DFT results

crystal; symmetry; method; cell volume (hexagonal axes, Z = 3) [Å³]
Ni3SnSbS2; No. 166; r²SCAN; 343.6